DFT results

ScIrSn (space group P-62m, no. 189) by DFT-r2SCAN => states at the Fermi level per eV per atom of its element (Sc 3d) 0.43, states at the Fermi level per eV per atom of its element (Ir 5d) 0.41, states at the Fermi level per eV per atom of its element (Sn 5s) 0.015, states at the Fermi level per eV per atom of its element (Sn 5p) 0.39
Sr3In(BO3)3 (space group R-3, no. 148) by DFT-r2SCAN => bulk modulus 89 GPa
Bi2Cr3O8 (space group P63mc) by DFT-HSE06 => sizes of the largest moments within atomic spheres (Cr) 2.28 μB, sizes of the largest moments within atomic spheres (O) 0.17 μB
NaBa4B10O18ClF2 (space group P2_1/c, no. 14) by DFT-r2SCAN => mean Bader charge (Na) 0.89 e, mean Bader charge (Ba) 1.69 e, mean Bader charge (B) 2.43 e, mean Bader charge (O) -1.63 e, mean Bader charge (Cl) -0.82 e, mean Bader charge (F) -0.86 e
W2O2(PO4)(P2O7) (space group P2_1/c, no. 14) by r²SCAN+U => distance to the next valence band of its spin 0.00 eV
InSbS4 (space group P2/m, no. 10) by r²SCAN+rVV10 => shear modulus 21 GPa, Young's modulus 53 GPa
Zn0.5Cd0.5TiO3 (space group R-3, no. 148), random substitutional alloy by DFT-HSE06 => calculated band gap with spin-orbit coupling 4.79 eV, calculated least direct gap 4.84 eV, calculated gap bowing -0.03 eV
monoclinic HfO2 (space group P2_1/c, no. 14), H–H defect pair (H_{i}–H_{i}) by DFT-HSE06 => metastable transition level above valence band (+2/+1) 5.31 eV, metastable transition level below conduction band (+2/+1) 0.38 eV, metastable transition level above valence band (+1/0) 1.60 eV, metastable transition level below conduction band (+1/0) 4.08 eV, metastable transition level above valence band (0/-1) 5.55 eV, metastable transition level below conduction band (0/-1) 0.14 eV
Ca2ZnGa3 (space group Cm, no. 8) by DFT-r2SCAN (remark: metallic, and in good metals electrons carry most of the heat) => electronic thermal conductivity by Wiedemann Franz at 300 K 25 W/(m K), bulk over shear modulus 1.32, longitudinal sound speed 4.88 km/s, transverse sound speed 3.00 km/s, mean sound speed 3.31 km/s, Debye temperature 358 K, minimum lattice thermal conductivity 0.80 W/(m K)
TlAlF4 (space group C2/c) by DFT-r2SCAN => electron density of states mass 2.6 m_e, effective density of conduction states at 300 K 1e+20 per cm³, distance to the next conduction band 0.00 eV, hole mass 3.3 m_e, hole density of states mass 10 m_e, effective density of valence states at 300 K 8.2e+20 per cm³
Li3NpS3 (space group R-3, no. 148) by DFT-r2SCAN => net moment 0.0 μB per atom
Zn2HfCl8 (space group C2/m, no. 12) by r²SCAN+rVV10 => mean electron mass 9.40 electron masses